Simulation summary

Ag2Ge4La3Pt2 [No. 71] / r2SCAN / E_hull: 15 meV/atom / atomisation energy per atom: 4.93 eV per atom / DOS(EF): 0.59 per eV per atom / band-structure Sommerfeld coefficient γ_band: 15.2 mJ/(mol K²) / ρ: 8.96 g/cm3 / heat of formation with spin-orbit effects included: -0.889 eV per atom
N2SbSnZr4 [No. 187] / r2SCAN / E_hull: 114 meV/atom / atomisation energy per atom: 5.98 eV per atom / DOS(EF): 0.51 per eV per atom / band-structure Sommerfeld coefficient γ_band: 9.68 mJ/(mol K²) / ρ: 7.55 g/cm3 / heat of formation with spin-orbit effects included: -1.217 eV per atom
ZrRhPdAu [Pmmm] / r2SCAN / E_hull: 0.0 meV/atom / atomisation energy per atom: 5.42 eV per atom / DOS(EF): 0.14 per eV per atom / band-structure Sommerfeld coefficient γ_band: 1.32 mJ/(mol K²) / ρ: 12.69 g/cm3 / heat of formation with spin-orbit effects included: -0.770 eV per atom
AgCa3Sn2 [No. 62] / r2SCAN / E_hull: 38 meV/atom / atomisation energy per atom: 3.23 eV per atom / DOS(EF): 0.41 per eV per atom / band-structure Sommerfeld coefficient γ_band: 5.82 mJ/(mol K²) / ρ: 4.52 g/cm3 / heat of formation with spin-orbit effects included: -0.629 eV per atom
AgAl2Ba [No. 63] / r2SCAN / E_hull: 28 meV/atom / atomisation energy per atom: 3.30 eV per atom / DOS(EF): 0.47 per eV per atom / band-structure Sommerfeld coefficient γ_band: 4.44 mJ/(mol K²) / ρ: 4.76 g/cm3
Fe4Ir2AlSi [P-4m2] / r2SCAN / E_hull: 54 meV/atom / atomisation energy per atom: 5.55 eV per atom / DOS(EF): 0.52 per eV per atom / band-structure Sommerfeld coefficient γ_band: 9.68 mJ/(mol K²) / ρ: 11.01 g/cm3 / heat of formation with spin-orbit effects included: -0.402 eV per atom
Cr4GaV5 [No. 123] / r2SCAN / E_hull: 61 meV/atom / atomisation energy per atom: 4.06 eV per atom / DOS(EF): 0.72 per eV per atom / band-structure Sommerfeld coefficient γ_band: 16.9 mJ/(mol K²) / ρ: 6.78 g/cm3
BEuPd3 [No. 221] / r2SCAN / E_hull: 134 meV/atom / atomisation energy per atom: 4.65 eV per atom / DOS(EF): 1.06 per eV per atom / band-structure Sommerfeld coefficient γ_band: 12.55 mJ/(mol K²) / ρ: 9.81 g/cm3
AlBa2Si3Zn4 [No. 115] / r2SCAN / E_hull: 43 meV/atom / atomisation energy per atom: 3.07 eV per atom / DOS(EF): 0.23 per eV per atom / band-structure Sommerfeld coefficient γ_band: 5.5 mJ/(mol K²) / ρ: 5.17 g/cm3
NiSr [No. 166] / r2SCAN+rVV10 / E_hull: 8 meV/atom / atomisation energy per atom: 3.44 eV per atom / DOS(EF): 0.44 per eV per atom / band-structure Sommerfeld coefficient γ_band: 2.08 mJ/(mol K²) / ρ: 4.32 g/cm3
Au2P2S6 [No. 12] / r2SCAN+rVV10 / E_hull: 38 meV/atom / atomisation energy per atom: 3.45 eV per atom / DOS(EF): 0.13 per eV per atom / band-structure Sommerfeld coefficient γ_band: 3.0 mJ/(mol K²) / ρ: 4.97 g/cm3 / heat of formation with spin-orbit effects included: -0.134 eV per atom
CaCu6In6 [No. 71] / r2SCAN / E_hull: 15 meV/atom / atomisation energy per atom: 3.22 eV per atom / DOS(EF): 0.30 per eV per atom / band-structure Sommerfeld coefficient γ_band: 9.1 mJ/(mol K²) / ρ: 8.09 g/cm3
LaAu2As2 [I4/mmm] / r2SCAN / E_hull: 138 meV/atom / atomisation energy per atom: 3.92 eV per atom / DOS(EF): 0.41 per eV per atom / band-structure Sommerfeld coefficient γ_band: 4.80 mJ/(mol K²) / ρ: 10.53 g/cm3 / heat of formation with spin-orbit effects included: -0.614 eV per atom
VCo5Ir6 [Immm] / r2SCAN / E_hull: 99 meV/atom / atomisation energy per atom: 6.01 eV per atom / DOS(EF): 0.76 per eV per atom / band-structure Sommerfeld coefficient γ_band: 21.5 mJ/(mol K²) / ρ: 16.2 g/cm3 / heat of formation with spin-orbit effects included: -0.092 eV per atom
ZrPtGe [Pnma] / r2SCAN / E_hull: 58 meV/atom / atomisation energy per atom: 6.15 eV per atom / DOS(EF): 0.07 per eV per atom / band-structure Sommerfeld coefficient γ_band: 0.48 mJ/(mol K²) / ρ: 11.6 g/cm3 / heat of formation with spin-orbit effects included: -1.050 eV per atom
calcium hexaboride (CaB6) [No. 221] / r2SCAN / E_hull: 0.0 meV/atom / atomisation energy per atom: 6.08 eV per atom / DOS(EF): 0.015 per eV per atom / band-structure Sommerfeld coefficient γ_band: 0.28 mJ/(mol K²) / ρ: 2.46 g/cm3 [experimental value: density 2.43 g/cm³ (288 K)]